## damaraite (ClHO3Pb3)
r²SCAN+rVV10 results
electron effective mass m*: 0.54 m₀

## Ag2GaInPo4 (I-4)
HSE06+D3 results
calculated density: 7.60 g/cc
energy relative to competing phases: 59 meV per atom

## MoRb4S4 (P-43m), [110]–[001] shear strain: +2.4%
WC results
magnetic moment per atom: 0.22 μ_B/atom

## Rb2Se5 (C2/m)
PET-MAD-S 1.6 (machine-learned potential) results
remark: without LO-TO splitting
ω_max(Γ): 264 1/cm

## CuAlTe2(110) with an AlB2-type YSi2(10-10) overlayer
r²SCAN+rVV10 results
remark: this method failed a lab check: work of separation
work of separation per unit area: 0.867 J m-2

## Ba2Ir3NiO12 (C2/m)
r²SCAN+U results
absolute value of eQV_zz/h at the nickel nucleus: 4.07 MHz
maximum nickel nuclear quadrupole resonance (NQR) frequency: 2.11 MHz

## FeSe2Zr6 (P-62m)
r²SCAN with spin–orbit coupling results
anisotropy constant K: 0.24 MJ/m³
magnetic anisotropy energy (MAE): 0.26 meV per magnetic atom
spin-only magnetisation: 0.07 T

## Ni4O9Pt2 (P-3c1)
r²SCAN+U results
calculated VBM–CBM gap: 0.00 eV

## V4OF11 (P1)
r²SCAN+U results
electron effective mass mn* (density of states): 19 m₀
effective density of states for electrons at T = 300 K: 2.1e+21 cm⁻³
ΔE to next CB (same spin): 0.09 eV
energy offset to the CBM of the other spin channel: 1.12 eV
hole mass: 17 m₀
hole DOS mass mdh: 12 m₀

## AgNiS3Sb (P2_12_12_1)
DFT-r2SCAN results
EFG Vzz (Ag): 5.15 ×10²¹ V/m²
ηQ(Ag): 0.46
EFG Vzz (Ni): -11.6 ×10²¹ V/m²
ηQ(Ni): 0.31
absolute value of eQV_zz/h at the nickel nucleus: 45.3 MHz
maximum nickel nuclear quadrupole resonance (NQR) frequency: 23.0 MHz

## Co6Sc4TiV (C2/m)
PET-OMat-S (machine-learned potential) results
formation energy from the elements: -0.31 eV atom⁻¹

## Mg15ZnO16 (P4/mmm)
r²SCAN with spin–orbit coupling results
spin splitting ΔEVB: 0.00 meV
linear spin-splitting coefficient for holes: 0.00 eV Å
conduction-band spin splitting Δc: 0.00 meV
conduction-band spin-splitting coefficient α: 0.00 eV Å

## Ga3MnSr (Pm-3m)
PBE0-1/3 results
magnetic moment per atom: 0.00 μ_B/atom

## olivine-type GeMg2Se4
DFT-r2SCAN results
atomic volume: 23.9 Å3/atom

## Fm-3m ThO2(111) on R-3c CaCO3(0001)
r²SCAN+rVV10 with HSE06 band edges results
valence band step from CaCO3 to ThO2: 0.52 eV
conduction band step from CaCO3 to ThO2: -0.59 eV

## Be2P4SiSn (I-4)
DFT-r2SCAN results
elastic stiffness C16: 0.5 GPa

## MnPt5Sc4 (P4/mmm)
DFT-r2SCAN results
atomic volume: 17.2 Å3/atom

## Cu6GeWS8 (P63mc), at 300 K
DFT-r2SCAN results
lattice thermal conductivity: 6.0 W m⁻¹ K⁻¹
isotopically pure lattice thermal conductivity: 6.1 W m⁻¹ K⁻¹
lattice thermal conductivity of a polycrystal with 100 nm grains: 2.4 W m⁻¹ K⁻¹
lattice thermal diffusivity αL: 3.0 mm²/s
constant-volume heat capacity: 1.98 MJ/(m³ K)
mode-heat-capacity-weighted average anharmonic linewidth as a percentage of frequency: 2.4

## O3Sr (Aea2), H at an interstitial site (H_i)
r²SCAN with HSE06 band edges results
charge-state transition level (0/-) referenced to the VBM: 0.80 eV
charge-state transition level (0/-) under the CBM: 3.68 eV

## BaZnF4(010) deposited on CdCN2(01-12)
r²SCAN+rVV10 with HSE06 band edges results
valence band step from CdCN2 to BaZnF4: -3.70 eV
conduction band step from CdCN2 to BaZnF4: -0.13 eV

## BO9Tb3W (P6_3), Tb antisite on the W site (Tb_W)
r²SCAN with HSE06 band edges results
emission FWHM at 300 K for electron capture in charge state -2: 0.65 eV

## As2Se2S (C2/m)
r²SCAN+rVV10 results
ΔE(VB1–VB2): 0.25 eV

## Ca3MgTe4 (Cmmm)
r²SCAN+rVV10 results
formation energy from the elements: -1.67 eV atom⁻¹

## B2CaIr2, (010) slab, thickness of about 9 Å, with substitution of the outermost Ca by Mg
DFT-HSE06 results
WF: 5.04 eV